[rVV10] SnB2O3Cl2 (space group No. 157) (remark: without LO-TO splitting): highest Γ-point phonon frequency = 922 cm-1